{"formula": "tetragonal VFeCoGa", "sg": "P4/nmm", "xc": "PBEsol+DMFT", "max. long-lived d moment (PM state) [μ_B]": 0.502, "largest instantaneous d-shell magnetic moment [μ_B]": 1.808, "ratio of the quasiparticle effective mass to the band mass": 1.816}
{"formula": "TaNb2Mn", "sg": "P4/mmm", "xc": "r2SCAN", "dNN(Nb–Mn) [Å]": 2.76, "dNN(Ta–Nb) [Å]": 2.83}
{"formula": "KBTiO4", "sg": "I-4", "xc": "PET-OMat-S (machine-learned potential)", "minimum optical phonon frequency ω_min at the Γ point (imaginary modes negative) [1/cm]": 47.11}
{"formula": "rhombohedral CdSn₁₂Te₁₀S₃", "sg": "R3", "case": "temperature: 300, bands: hse06, carriers: holes, doping: 19", "xc": "AMSET without the carriers' screening of phonons (r2SCAN's bands fitted to HSE06's, with spin-orbit coupling)", "Fröhlich scattering fraction for holes in the impurity-free crystal at 300 K [%]": 77, "Fröhlich scattering rate for holes in the pristine material at 300 K [per ps]": 45.7, "AMSET thermopower at 300 K for 10¹⁹ cm⁻³ hole doping [μV/K]": 231}
{"formula": "BaMg2Sb2", "sg": "P-3m1", "case": "Sb vacancy, in the growth that favours it most", "xc": "r2SCAN+rVV10 with HSE06 band edges", "remark": "further charges may be stable", "ΔEf(q = +3) with the Fermi energy at the VBM [eV]": 0.77, "ΔEf(q = +2) with the Fermi energy at the VBM [eV]": 0.58, "ΔEf(q = +1) with the Fermi energy at the VBM [eV]": 0.76, "ΔEf(q = 0) with the Fermi energy at the VBM [eV]": 2.10}
{"formula": "tetragonal V₅Mo₄Mn", "sg": "P4/mmm", "xc": "r2SCAN", "remark": "metallic, and in good metals electrons carry most of the heat", "ratio of bulk modulus to shear modulus": 2.53, "vl [km s⁻¹]": 5.94, "vt [km s⁻¹]": 3.02, "vm [km s⁻¹]": 3.39, "Debye characteristic temperature [K]": 417, "minimum lattice contribution to the thermal conductivity [W/m-K]": 1.1}
{"formula": "P6₃/mcm Y₅Si₃(0001)/P6₃/mmc AuSn(0001) interface", "xc": "r2SCAN+rVV10", "minimum distance across the interface d_min [Å]": 2.45}
{"formula": "tetragonal BaSrH₂Cl₂", "sg": "P4mm", "xc": "r2SCAN", "electron effective mass mn* (density of states) [mₑ]": 0.58, "effective density of states for electrons at T = 300 K [cm^-3]": 1.1e+19, "E_CB2 − E_CB1 [eV]": 0.95, "hole mass [mₑ]": 5.6, "density of states effective mass of holes [mₑ]": 8.8, "effective density of states at the valence band edge at 300 K [cm^-3]": 6.6e+20}